{"formula": "Hg2Br3I", "sg": "Pmm2", "xc": "PET-OMAD-S+D3(BJ) (machine-learned potential)", "volume of the conventional unit cell (6 atoms) [Å³]": 190.9}
{"formula": "Al3GaN3P", "sg": "Cm", "xc": "r2SCAN", "volume of the conventional unit cell [Å³]": 405.4, "number of atoms in the cell": 32, "volume per atom [Å³]": 12.67}
{"formula": "Hg2SiO3(CO3)", "sg": "Pmc2_1", "xc": "r2SCAN", "volume of the conventional unit cell (Z = 2) [Å³]": 294.0, "volume per atom [Å³]": 14.70}
{"formula": "Sc4BiAs2Te", "sg": "Cmmm", "xc": "PBEsol", "volume of the conventional unit cell (Z = 2) [Å³]": 361.4, "volume per atom [Å³]": 22.59}
{"formula": "Na4SnP2", "sg": "R-3m", "xc": "MACE-MPA-0 (machine-learned potential)", "volume of the conventional unit cell (hexagonal axes, 21 atoms) [Å³]": 581.3}
{"formula": "Cu4LaSb3O4S2Se2", "sg": "I4mm", "xc": "r2SCAN", "volume of the conventional unit cell [Å³]": 518.9, "number of formula units Z": 2, "volume per atom [Å³]": 16.22}
{"formula": "Pt6Ag5Au", "sg": "I4/mmm", "xc": "PET-OMat-S (machine-learned potential)", "volume of the conventional unit cell [Å³]": 397.3, "number of formula units Z": 2}
{"formula": "PbZn4S3Se2", "sg": "R3m", "xc": "vdW-DF-cx", "volume of the conventional unit cell (hexagonal axes) [Å³]": 713.1, "number of atoms in the cell": 30}
{"formula": "Ag2ScPd2", "sg": "C2/m", "xc": "PET-MAD-S 1.6 (machine-learned potential)", "volume of the conventional unit cell [Å³]": 167.2, "number of atoms in the cell": 10, "volume per atom [Å³]": 16.72}
{"formula": "costibite (CoSbS)", "xc": "HSE06", "volume of the conventional unit cell [Å³]": 101.1, "number of atoms in the cell": 6}
{"formula": "Pt3NbSe2Te6", "sg": "P3m1", "xc": "r²SCAN+rVV10+SOC", "volume of the conventional unit cell [Å³]": 299.5, "number of atoms in the cell": 12}
{"formula": "Sm3NiAlS7", "sg": "P6_3", "xc": "PBE", "volume of the conventional unit cell (Z = 2) [Å³]": 509.5}
{"formula": "Al8N2P4SbAs", "sg": "Amm2", "xc": "r2SCAN", "volume of the conventional unit cell (Z = 2) [Å³]": 591.8, "volume per atom [Å³]": 18.49}
{"formula": "WSeS", "sg": "P-3m1", "xc": "r²SCAN+rVV10", "volume of the conventional unit cell [Å³]": 232.1, "number of formula units Z": 4}
{"formula": "Zr2Be2Pb", "sg": "P4/mbm", "xc": "r2SCAN", "volume of the conventional unit cell (10 atoms) [Å³]": 170.6}
{"formula": "Cu2As", "sg": "P4/nmm", "xc": "HSE06", "volume of the conventional unit cell [Å³]": 85.46, "number of atoms in the cell": 6}